{"compound": "Ag3BS3", "space_group": "C2/c", "method": "HSE06", "theoretical minimum vertical gap between the valence and conduction bands [eV]": 2.35, "theoretical band gap in the presence of spin-orbit coupling [eV]": 2.10}
{"compound": "CuF2O6S2", "space_group": "P-1", "method": "HSE06", "theoretical minimum vertical gap between the valence and conduction bands [eV]": 4.18}
{"compound": "Co2O5S", "space_group": "C2/m", "method": "HSE06", "theoretical minimum vertical gap between the valence and conduction bands [eV]": 3.67}
{"compound": "K2LaO6Pu", "space_group": "Fm-3m", "method": "r2SCAN", "theoretical minimum vertical gap between the valence and conduction bands [eV]": 2.16, "theoretical band gap in the presence of spin-orbit coupling [eV]": 1.56}
{"compound": "MgSe4SnSr", "space_group": "Fdd2", "method": "vdW-DF3-opt2", "theoretical minimum vertical gap between the valence and conduction bands [eV]": 1.70}
{"compound": "MgS", "space_group": "F-43m", "method": "HSE06", "theoretical minimum vertical gap between the valence and conduction bands [eV]": 4.57}
{"compound": "H2Rb2SeTe", "space_group": "Pm", "method": "HSE06", "theoretical minimum vertical gap between the valence and conduction bands [eV]": 3.49, "theoretical band gap in the presence of spin-orbit coupling [eV]": 3.26, "theoretical lowest direct energy gap with spin–orbit effects [eV]": 3.26}
{"compound": "CeCrF5", "space_group": "C2/c", "method": "HSE06", "theoretical minimum vertical gap between the valence and conduction bands [eV]": 3.81}